Simulation summary

[PBEsol] Sc-Co-Ru-Ir compound Sc2CoRu2Ir [C2/m]: total magnetic moment = 0.50 μB per formula unit
[HSE06] copper cadmium gallium selenide CuCdGaSe3 [Cm]: total magnetic moment = 0.00 μB per formula unit
[r²SCAN] Mn22RuB6 [Cm]: total magnetic moment = 8.21 μB per formula unit
[HSE06@PBE] Rb4MoS4 [P-43m] (remark: another spin order may be lower): total magnetic moment = 2.00 μB per formula unit
[PBEsol] Na2B4N5H [Pnma]: total magnetic moment = 0.00 μB per formula unit
[r²SCAN] Sc-Nb-Mn compound ScNb4Mn5 [P4/mmm]: total magnetic moment = 5.2 μB per formula unit
[r2SCAN+rVV10] Gd2PdO4 [I4/mmm]: total magnetic moment = 0.00 μB per formula unit
[r²SCAN] wurtzite-derived Mg2PN3: total magnetic moment = 0.00 μB per formula unit
[r2SCAN+rVV10] La2SnSb [Cmcm]: total magnetic moment = 0.00 μB per formula unit
[PBE] niobium manganese phosphide NbMnP [Pnma] (remark: other calculations of this phase find no net moment): total magnetic moment = 1.07 μB per formula unit
[LDA] TiVO4 [Cmcm]: total magnetic moment = 0.00 μB per formula unit
[r2SCAN+U] calcium lanthanum manganese oxide CaLa3Mn4O10 [Pc]: total magnetic moment = 0.00 μB per formula unit
[HSE06] V-Pd compound VPd5 [Cmmm] (remark: other calculations of this phase find no net moment): total magnetic moment = 1.72 μB per formula unit
[OFR2] D03 Mg3Tb (remark: other calculations of this phase find no net moment): total magnetic moment = 5.78 μB per formula unit
[HSE06] RbTmW2O8 [P-3m1] (remark: 4f moments left out): total magnetic moment = 0.00 μB per formula unit
[HSE06+D3(BJ)] TaV3S4Se4 [P3m1] (remark: another spin order may be lower): total magnetic moment = 3.76 μB per formula unit